monoclinic In3AlGaPAs4 (C2, No. 5)
functional: DFT-PBEsol
computed band gap: 0.26 eV

antiperovskite Fe3ZnC
functional: OFR2
largest site-resolved magnetic moment: 1.35 μB
spontaneous magnetization: 0.91 T
modulus of the electron spin polarization P(E_F): 82 %
energy by which FM order is favored over the best competing order: 5 meV per magnetic atom

trigonal LiSr2TcH6 (P-3m1, No. 164)
functional: DFT (r2SCAN)
convex hull distance ΔE_hull: 36 meV atom⁻¹
cohesive energy (E_coh): 3.10 eV atom⁻¹
volumetric mass density: 3.95 g cm⁻³

CuSc2InN (P4/mmm)
functional: DFT-PBEsol
lowest Γ-point phonon frequency excluding acoustic modes (imaginary reported as negative): 79.42 cm^-1
ab-plane electron-phonon resistivity at room temperature: 21.61 micro-ohm cm
c-axis resistivity due to electron-phonon scattering at room temperature: 22.39 micro-ohm cm
e-ph coupling constant: 0.337
electron mean free path at room temperature: 6.343 nm

rhombohedral SrNiCuSi (R3m, No. 160)
functional: DFT (r2SCAN)
modulus of rigidity: 37.1 GPa
E: 96.3 GPa
negative ratio of transverse to axial strain: 0.30
volumetric mass density: 5.23 g cm⁻³
bulk modulus −V(∂P/∂V): 76.1 GPa
universal elastic anisotropy (A_U): 2.8

monoclinic Li4PtTiO6 (C2, No. 5)
functional: DFT (r2SCAN)
convex hull distance ΔE_hull: 15 meV atom⁻¹
cohesive energy (E_coh): 4.98 eV atom⁻¹
volumetric mass density: 5.67 g cm⁻³
formation enthalpy with spin-orbit coupling: -2.175 eV atom⁻¹

monoclinic PbGaF5 (C2/c, No. 15)
functional: DFT (r2SCAN)
mean Pb Bader volume: 22.2 Å^3
mean Ga Bader volume: 6.5 Å^3
mean F Bader volume: 15.4 Å^3

hexagonal GaSe (P-6m2, No. 187), gap: HSE06, wavelength: 589, thickness: 500
functional: r2SCAN with spin-orbit coupling, by independent particles and with the shift to HSE06's gap, where absorption reaches 1 per μm
E(α = 1 μm⁻¹) with SOC: 2.09 eV

SrAg4Si2 (Cmmm), (010) surface
functional: DFT (r2SCAN)
surface formation energy: 0.95 J m⁻²

(100)-oriented monoclinic Ge2MoO6 surface (C2/c, No. 15), half a plane of O termination above Ge, half a plane of O and O
functional: r2SCAN+U
shift of the outer O atoms toward the vacuum, relative to the slab midplane: 0.04 Å

santite (KB5O6(OH)4·2H2O)
functional: r2SCAN and r2SCAN+rVV10
static dielectric constant κ: 4.2
lab value: static permittivity = 4.6 (orthorhombic, single crystal, along Y, eps22, constant strain)

monoclinic SrCaSn2Te4 (P2/m, No. 10)
functional: r2SCAN+rVV10
highest lattice vibrational frequency: 192 cm^-1
highest long-wavelength LO phonon frequency ω_LO: 192 cm^-1
DOS-weighted average phonon frequency ω_av: 93 cm^-1
Debye temperature θ_D from the average phonon frequency: 177 K
largest phonon band gap: 0 cm^-1
ZPE: 17.2 meV atom⁻¹

CaPd4P2 (Cmmm)
functional: DFT (r2SCAN)
elastic stiffness constant C44: 57.8 GPa
elastic stiffness constant C55: 29.9 GPa
elastic stiffness constant C66: 69.6 GPa

monoclinic Sc4AlGa3 (Cm, No. 8), under 5 GPa
functional: DFT (r2SCAN)
lowest Γ-point phonon frequency excluding acoustic modes (imaginary reported as negative): 24.53 cm^-1

trigonal PtAuGa2 (P-3m1, No. 164), silicon substitutional on gallium (Si(Ga)), 8.33% Si substitution
functional: hybrid DFT (HSE06)
electronic density of states near the Fermi level (within about 0.4 eV): 0.304 states/eV per atom

InGaP2(100) [zincblende (110)] grown on ZnSnAs2(110)
functional: r2SCAN+rVV10
remark: not checked against measurements
band offset VBM(InGaP2) − VBM(ZnSnAs2): -0.45 eV
band offset CBM(InGaP2) − CBM(ZnSnAs2): 0.65 eV